FrPu2F8 [C2/m] by r2SCAN+U -> magnetic moment 0.8 μB/atom
NiHfAsO6 [P4_2nm] by r2SCAN+U -> magnetic moment 0.1 μB/atom
Zr2CS MAX phase [P6_3/mmc] by DFT-r2SCAN -> magnetic moment 0.0 μB/atom
SrMg8Cd23Se32 [P-42m] by HSEsol -> magnetic moment 0.0 μB/atom
KCdPuCl6 [P-31c] by r2SCAN+U -> magnetic moment 0.6 μB/atom
Fe2Co3Pt2 [C2/m] by DFT-r2SCAN (remark: doubtful: it relaxed to a cell whose proportions differ from the given one's by over 8%) -> magnetic moment 1.8 μB/atom
CuMg4V2O10 [C2/m] by DFT-HSE06 (remark: the magnetic order is undecided) -> magnetic moment 0.0 μB/atom
Nb2VO6 [P4_2/mnm] by r2SCAN+U -> magnetic moment 0.0 μB/atom